{"formula": "InGaZnO4", "sg": "P2/m", "case": "Al on Zn's site next to a vacancy of In, an ordered alloy", "xc": "HSE06 hybrid DFT", "remark": "Al_Zn–v_In can rearrange into a lower defect; shallow levels aren't counted", "lowest stable charge state [e]": -2}